Computed values

formula, space group, system, method, ω at 50% κ_ph accumulation (100 nm grains) [cm^-1], ω at 90% κ_ph accumulation (100 nm grains) [cm^-1]
RbMgBO3, P213, at 600 K, r2SCAN, 49, 182
RuSbAs, No. 31, for T = 600 K, r2SCAN, 105, 186
magnesium indate, No. 91, for T = 300 K, r2SCAN, 72, 160
TaCu3Te2S2, No. 35, for T = 600 K, r2SCAN, 41, 64
gallium orthoniobate, No. 12, for T = 600 K, r2SCAN, 96, 421
ZnMnIn4S8, Cm, at 300 K, r2SCAN+rVV10, 54, 96
CrGeS3, No. 11, for T = 300 K, r2SCAN+rVV10, 84, 173
GaAg2BSe4, No. 82, for T = 300 K, r2SCAN, 38, 132
KYb3F10, Fm-3m, at 600 K, r2SCAN, 50, 137
Sc6TeO12, No. 148, for T = 600 K, r2SCAN, 92, 331
Sr2FeO3, Immm, at 300 K, r2SCAN+U, 103, 254
PaOBr3, C2/m, at 300 K, r2SCAN+rVV10, 102, 495